Sc4Ru7As6 [Im-3m]
functional: r2SCAN
conventional cell volume: 531.4 Å³
number of formula units Z: 2

ZrTi2SnS8 [C2/m]
functional: r2SCAN
conventional cell volume: 525.9 Å³
number of formula units Z: 2

Ni3VTe4 [P-43m]
functional: r2SCAN
conventional cell volume: 186.2 Å³
number of atoms in the cell: 8

Pb5SeTe4 [R-3m]
functional: PBEsol
conventional cell volume (hexagonal axes): 970.8 Å³
number of formula units Z: 3

scheelite-type AgO4I
functional: LDA
conventional cell volume (24 atoms): 301.2 Å³

LaScO3 [P-6m2]
functional: r2SCAN
conventional cell volume (Z = 1): 93.21 Å³

BaPbHgO2Cl2 [Cm]
functional: MACE-MPA-0 (machine-learned potential)
conventional cell volume (Z = 2): 348.5 Å³

TaNb2N3 [P-3m1]
functional: PBE
conventional cell volume: 64.90 Å³
number of atoms in the cell: 6

rock-salt SnSe
functional: LDA
conventional cell volume (8 atoms): 205.3 Å³
volume per atom: 25.67 Å³

Cu2CoSnS4 [I-42m]
functional: PBE+D3
remark: D3 may have made this false
conventional cell volume: 301.8 Å³
number of atoms in the cell: 16

AgCuCdSiSe4 [I-4]
functional: PET-OMat-S (machine-learned potential)
conventional cell volume (Z = 2): 394.6 Å³

Pd3CuZn2 [P4/mmm]
functional: PBEsol
conventional cell volume: 80.52 Å³
number of formula units Z: 1